Computed values

With r²SCAN, we obtain for Be₃Ru₉O₄ (P3m1) a net magnetic moment μ of 0.00 Bohr magnetons per atom. Calculations on MgLa₂SiN₄ (P2₁/m) with r2SCAN+rVV10 yield a net magnetic moment μ of 0.00 Bohr magnetons per atom. Calculations on VCu₂Te₂ (I-42d) with HSE06+D3 yield a net magnetic moment μ of 0.00 Bohr magnetons per atom. With r2SCAN+rVV10, we obtain for UY₃K₃Se₈ (R-3m) a net magnetic moment μ of 0.00 Bohr magnetons per atom. Calculations on C8H16CuN8Ni (P-1) with r2SCAN+rVV10 yield a net magnetic moment μ of 0.03 Bohr magnetons per atom. Calculations on In₂Pd₂Y₃ (Cmmm) with r²SCAN yield a net magnetic moment μ of 0.02 Bohr magnetons per atom. With r2SCAN+U, we obtain for Re₂NiSr₄O₁₂ (R-3m) a net magnetic moment μ of 0.11 Bohr magnetons per atom. With r²SCAN, we obtain for Nb₂RuO₆ (I4/mmm) (remark: the magnetic order is undecided) a net magnetic moment μ of 0.00 Bohr magnetons per atom.